1. CsTl(SeH)2 [I4/m]: r2SCAN+rVV10 calculated minimum vertical gap between the valence and conduction bands 2.14 eV
2. K2Co3V2O8(OH)2 [C2/m]: r2SCAN+U E_f -1.88 eV per atom
3. hardystonite (Ca2ZnSi2O7): revPBE calculated energy gap 4.13 eV
4. La2AuSn8 [P4/mmm, No. 123]: r²SCAN interband part of Im ε(ω) at a photon energy of 0.5 eV 157, interband part of Im ε(ω) at a photon energy of 0.75 eV 88, interband part of Im ε(ω) at a photon energy of 1 eV 63, interband part of Im ε(ω) at a photon energy of 1.25 eV 46, interband part of Im ε(ω) at a photon energy of 1.5 eV 35, interband part of Im ε(ω) at a photon energy of 2 eV 20